DFT results

DFT (PBE) gives NbFeLiO₄ [#74] (remark: another spin order may be lower) a magnetic moment of 4.00 μB per formula unit.
r2SCAN+rVV10 gives Ta2MnPd9 [I4/mmm] (remark: not the ground state) a total magnetic moment per formula unit of 5.00 μB.
r2SCAN meta-GGA gives ZrLa₂O₅ [#62] a net magnetic moment of 0.00 μB per formula unit.
r2SCAN+rVV10 predicts that 4H(a)-TaSe₂ (remark: the magnetic order is undecided) has a magnetic moment per formula unit of 0.8 μB.
r2SCAN meta-GGA predicts that Sc3TiB8 [Fmmm] has a total magnetic moment of 0.00 μB/formula unit.
r2SCAN+rVV10 gives ZnCd₂S₃ [#44] a magnetic moment per formula unit of 0.00 μB.
r2SCAN meta-GGA predicts that Pd₃O₄ [#223] has a net moment per formula unit of 0.74 μB.
r2SCAN meta-GGA gives delta-WC a total magnetic moment per formula unit of 0.00 μB.